Computed values

InGa₄N₅ in I4̄, tetragonal by DFT-HSE06 -> volume of the conventional unit cell 242.0 Å³, number of formula units Z 2